DFT-r2SCAN gives Sc2Sr3Te2O12 in R-3 a conventional cell volume (hexagonal axes) of 1518 Å³, a number of formula units Z of 6 and a volume per atom of 13.32 Å³.
r2SCAN+rVV10 gives Ta2PtSe7 in C2/m a cell volume V (Z = 4) of 895.6 Å³.
DFT-HSE06 predicts that MoP2 in C2/m has a unit cell volume (12 atoms) of 171.3 Å³ and a volume per atom of 14.28 Å³.
SevenNet-0 (machine-learned potential) predicts that LaAl2Si2 in P-3m1 has a volume of the unit cell of 109.3 Å³ and a number of atoms in the cell of 5.
PW91 predicts that Zn12MoW in R-3m has a unit-cell volume (hexagonal axes) of 676.9 Å³ and a number of formula units Z of 3.
PET-OMAD-S (machine-learned potential) predicts that LiMg5 in P-62m has a cell volume V of 130.6 Å³, a number of formula units Z of 1 and a volume per atom of 21.76 Å³.
DFT-PBEsol predicts that GaTlTeSe in Amm2 has a unit-cell volume (Z = 8) of 880.0 Å³.
DFT-PBEsol gives L12-ordered Pd3Ni a volume of the conventional unit cell (Z = 1) of 54.76 Å³.
DFT-PBEsol predicts that AlScO3 in R32 has a volume of the unit cell (hexagonal axes, 30 atoms) of 301.8 Å³.
DFT-PBEsol gives ZnBa2 in I4/mcm a unit cell volume (12 atoms) of 481.6 Å³.
PET-OMat-S (machine-learned potential) gives Pd2NiCo4Fe in Cm a volume of the conventional unit cell (Z = 4) of 392.0 Å³.
DFT-r2SCAN gives HfSi5N8 in R-3m a conventional cell volume (hexagonal axes) of 384.2 Å³ and a number of formula units Z of 3.